{"formula": "PdGeF6", "sg": "P-31c", "xc": "r2SCAN meta-GGA", "rms displacement along one axis at 298 K (Pd) [Å]": 0.084, "rms displacement along one axis at 298 K (Ge) [Å]": 0.076, "rms displacement along one axis at 298 K (F) [Å]": 0.107}
{"formula": "KY2CuS4", "sg": "Cmcm", "xc": "r2SCAN meta-GGA", "rms displacement along one axis at 298 K (K) [Å]": 0.130, "rms displacement along one axis at 298 K (Y) [Å]": 0.084, "rms displacement along one axis at 298 K (Cu) [Å]": 0.109, "rms displacement along one axis at 298 K (S) [Å]": 0.092}
{"formula": "wesselsite (SrCuSi4O10)", "xc": "r2SCAN meta-GGA", "rms displacement along one axis at 298 K (Sr) [Å]": 0.094, "rms displacement along one axis at 298 K (Cu) [Å]": 0.082, "rms displacement along one axis at 298 K (Si) [Å]": 0.080, "rms displacement along one axis at 298 K (O) [Å]": 0.125}
{"formula": "Ba2BeP2", "sg": "Ibam", "xc": "r2SCAN+rVV10", "rms displacement along one axis at 298 K (Ba) [Å]": 0.108, "rms displacement along one axis at 298 K (Be) [Å]": 0.110, "rms displacement along one axis at 298 K (P) [Å]": 0.098}
{"formula": "YF3", "sg": "P63/m", "xc": "r2SCAN meta-GGA", "rms displacement along one axis at 298 K (Y) [Å]": 0.072, "rms displacement along one axis at 298 K (F) [Å]": 0.090}
{"formula": "2H-MoTe2", "sg": "P63/mmc", "xc": "r2SCAN+rVV10", "rms displacement along one axis at 298 K (Mo) [Å]": 0.076, "rms displacement along one axis at 298 K (Te) [Å]": 0.081}
{"formula": "BaCuSi2O6", "sg": "I41/acd", "xc": "r2SCAN meta-GGA", "rms displacement along one axis at 298 K (Ba) [Å]": 0.103, "rms displacement along one axis at 298 K (Cu) [Å]": 0.083, "rms displacement along one axis at 298 K (Si) [Å]": 0.081, "rms displacement along one axis at 298 K (O) [Å]": 0.114}
{"formula": "CaYAgTe3", "sg": "Pnma", "xc": "r2SCAN+rVV10", "rms displacement along one axis at 298 K (Ag) [Å]": 0.135, "rms displacement along one axis at 298 K (Ca) [Å]": 0.126, "rms displacement along one axis at 298 K (Y) [Å]": 0.101, "rms displacement along one axis at 298 K (Te) [Å]": 0.105}
{"formula": "double perovskite Sr2NdSbO6", "xc": "r2SCAN meta-GGA", "rms displacement along one axis at 298 K (Sr) [Å]": 0.089, "rms displacement along one axis at 298 K (Nd) [Å]": 0.067, "rms displacement along one axis at 298 K (Sb) [Å]": 0.055, "rms displacement along one axis at 298 K (O) [Å]": 0.094}
{"formula": "Cr4SnSe8", "sg": "R-3m", "xc": "r2SCAN meta-GGA", "rms displacement along one axis at 298 K (Cr) [Å]": 0.107, "rms displacement along one axis at 298 K (Sn) [Å]": 0.119, "rms displacement along one axis at 298 K (Se) [Å]": 0.107}
{"formula": "Zr4ON3", "sg": "Cmmm", "xc": "r2SCAN meta-GGA", "rms displacement along one axis at 298 K (Zr) [Å]": 0.058, "rms displacement along one axis at 298 K (O) [Å]": 0.074, "rms displacement along one axis at 298 K (N) [Å]": 0.067}
{"formula": "Ba7In(BO3)6", "sg": "R-3", "xc": "r2SCAN meta-GGA", "rms displacement along one axis at 298 K (Ba) [Å]": 0.103, "rms displacement along one axis at 298 K (In) [Å]": 0.081, "rms displacement along one axis at 298 K (B) [Å]": 0.092, "rms displacement along one axis at 298 K (O) [Å]": 0.113}
{"formula": "Na6O(SO4)2", "sg": "Fm-3m", "xc": "r2SCAN meta-GGA", "rms displacement along one axis at 298 K (Na) [Å]": 0.119, "rms displacement along one axis at 298 K (S) [Å]": 0.089, "rms displacement along one axis at 298 K (O) [Å]": 0.119}
{"formula": "KAg2PS4", "sg": "I-42m", "xc": "r2SCAN meta-GGA", "rms displacement along one axis at 298 K (K) [Å]": 0.153, "rms displacement along one axis at 298 K (Ag) [Å]": 0.194, "rms displacement along one axis at 298 K (P) [Å]": 0.105, "rms displacement along one axis at 298 K (S) [Å]": 0.133}
{"formula": "MnP2O7", "sg": "P21", "xc": "r2SCAN+U", "rms displacement along one axis at 298 K (Mn) [Å]": 0.062, "rms displacement along one axis at 298 K (P) [Å]": 0.068, "rms displacement along one axis at 298 K (O) [Å]": 0.092}
{"formula": "CaTi2O5", "sg": "Pmmn", "xc": "r2SCAN meta-GGA", "rms displacement along one axis at 298 K (Ca) [Å]": 0.088, "rms displacement along one axis at 298 K (Ti) [Å]": 0.070, "rms displacement along one axis at 298 K (O) [Å]": 0.090}